{"formula": "ordered Sr0.25Ca0.75O", "sg": "Pm-3m, No. 221", "xc": "OFR2", "ΔH_mix relative to SrO (Fm-3m) and CaO (Fm-3m) [meV per atom]": 43.40}